* In₂Al₃AsSb₄ (space group R3m, #160): DFT (LDA) conventional cell volume (hexagonal axes) 876.3 Å³, number of formula units Z 3
* Sc₂TiIn₃ (space group P4/mmm, #123): DFT-r2SCAN conventional cell volume (6 atoms) 127.4 Å³
* NaCuHgHfO₄ (space group P1̄, #2): DFT-HSE06 conventional cell volume (16 atoms) 232.3 Å³
* Li2AgAs (space group Cmcm): r2SCAN+rVV10 conventional cell volume (16 atoms) 280.2 Å³